LiY2C3O9F [P-6m2] by DFT-r2SCAN -> unit cell volume (16 atoms) 166.5 Å³
LaY2GaO6 [Cmc21] by r2SCANh -> unit cell volume 560.0 Å³, number of atoms in the cell 40
Tl2CO3 [Cmc21] by DFT-r2SCAN -> unit cell volume 433.4 Å³, number of atoms in the cell 24, volume per atom 18.06 Å³
PtSe [P42/mmc] by HISS -> unit cell volume 85.63 Å³, number of formula units Z 2
BeNaAgSnSe4 [I-4] by DFT-PBEsol -> unit cell volume 395.8 Å³, number of atoms in the cell 16
Ge2C [I-4m2] by SG4 -> unit cell volume 178.2 Å³, number of formula units Z 4
La2Si3O9 [P-1] by r2SCAN0 -> unit cell volume (Z = 2) 427.0 Å³
L12 Pt3Sn by DFT-PBEsol -> unit cell volume (4 atoms) 64.31 Å³